At the r2SCAN + spin-orbit coupling level, free holes in orthorhombic Cu2SnTe3 in Imm2 (remark: The undoped crystal's own electrons and holes change the coefficient by 10 μV/K or more up to 10²⁰ per cm³ at 300 K, up to 10²⁰ at 600 K and up to 10²¹ at 900 K, and the second set's often at heavier doping and lower temperature too. Those values, of which some even have their sign reversed, hang on the overlap, and on giving electrons and holes the same relaxation time. r2SCAN can close a real gap. HSE06 gives these bands no gap) shows a highest power factor over relaxation time (300 K) of 4.4 ×10¹⁰ W/(m K² s), a highest power factor over relaxation time (600 K) of 15 ×10¹⁰ W/(m K² s) and a highest power factor over relaxation time (900 K) of 27 ×10¹⁰ W/(m K² s). According to r2SCAN + spin-orbit coupling, electrons as charge carriers in mullite-type Al5O6(BO3) has a highest power factor over relaxation time (300 K) of 2.9 ×10¹⁰ W/(m K² s), a highest power factor over relaxation time (600 K) of 8.1 ×10¹⁰ W/(m K² s) and a highest power factor over relaxation time (900 K) of 15 ×10¹⁰ W/(m K² s). According to r2SCAN + spin-orbit coupling, holes in spinel CdIn2O4 in Fd-3m (remark: The undoped crystal's own electrons and holes change the coefficient by 10 μV/K or more up to 10¹⁸ per cm³ at 900 K, and the second set's often at heavier doping and lower temperature too. Those values hang on the gap, and on giving electrons and holes the same relaxation time. r2SCAN usually makes a gap too narrow. HSE06 gives these bands a gap of 2.53 eV; The holes are so heavy that they may hop rather than move in bands, which the calculation assumes) has a highest power factor over relaxation time (300 K) of 31 ×10¹⁰ W/(m K² s), a highest power factor over relaxation time (600 K) of 39 ×10¹⁰ W/(m K² s) and a highest power factor over relaxation time (900 K) of 48 ×10¹⁰ W/(m K² s). At the HSE06 + spin-orbit coupling level, holes in C2H4AgN5O5 in Cc (remark: The holes are so heavy that they may hop rather than move in bands, which the calculation assumes) shows a highest power factor over relaxation time (300 K) of 3.7 ×10¹⁰ W/(m K² s), a highest power factor over relaxation time (600 K) of 4.0 ×10¹⁰ W/(m K² s) and a highest power factor over relaxation time (900 K) of 3.7 ×10¹⁰ W/(m K² s). According to HSE06 + spin-orbit coupling, electrons as charge carriers in rhombohedral CdGa4As4S in R3m has a highest power factor over relaxation time (with a coefficient of at least 100 microvolt per K, 300 K) of 1.1 ×10¹⁰ W/(m K² s) and a highest power factor over relaxation time (with a coefficient of at least 100 microvolt per K, 600 K) of 2.9 ×10¹⁰ W/(m K² s). According to r2SCAN + spin-orbit coupling, free holes in triclinic Sr2WN3 in P-1 (remark: The undoped crystal's own electrons and holes change the coefficient by 10 μV/K or more up to 10¹⁹ per cm³ at 900 K, and the second set's often at heavier doping and lower temperature too. Those values, of which some even have their sign reversed, hang on the gap, and on giving electrons and holes the same relaxation time. r2SCAN usually makes a gap too narrow. HSE06 gives these bands a gap of 1.71 eV) has a highest power factor over relaxation time (300 K) of 10 ×10¹⁰ W/(m K² s), a highest power factor over relaxation time (600 K) of 9.2 ×10¹⁰ W/(m K² s) and a highest power factor over relaxation time (900 K) of 7.2 ×10¹⁰ W/(m K² s). According to HSE06 + spin-orbit coupling, electrons as charge carriers in monoclinic CaInF5 in C2/c has a highest power factor over relaxation time (300 K) of 3.3 ×10¹⁰ W/(m K² s), a highest power factor over relaxation time (600 K) of 9.1 ×10¹⁰ W/(m K² s) and a highest power factor over relaxation time (900 K) of 16 ×10¹⁰ W/(m K² s). According to HSE06 + spin-orbit coupling, electrons as charge carriers in triclinic CsBi2Br7 in P-1 has a highest power factor over relaxation time (300 K) of 8.0 ×10¹⁰ W/(m K² s), a highest power factor over relaxation time (600 K) of 7.5 ×10¹⁰ W/(m K² s) and a highest power factor over relaxation time (900 K) of 6.7 ×10¹⁰ W/(m K² s).